## La8SnSb3Te4 in R-3m
r2SCAN+rVV10 results
mean energy of the filled tin 5p states measured from the Fermi level: -1.37 eV
antimony 5s occupation number per atom: 1.5
mean energy of the filled antimony 5s states measured from the Fermi level: -9.23 eV
antimony 5p occupation number per atom: 3.7
mean energy of the filled antimony 5p states measured from the Fermi level: -2.37 eV
tellurium 5s occupation number per atom: 1.6